Simulation summary

Formula & Space group & Theory & Result \\
\hline
Ba2Cu2Te2S & No. 12 & r2SCAN+rVV10 & C46 2.6 GPa \\
NdMgNi4H7 & F-43m & r2SCAN & C11 162 GPa; C12 94.1 GPa; C44 34.2 GPa \\
ScMgRhPd & No. 216 & r2SCAN & C11 138 GPa; C12 121 GPa; C44 57.7 GPa \\
C10H19Br2N3 & No. 4 & r2SCAN+rVV10 & C46 -0.3 GPa \\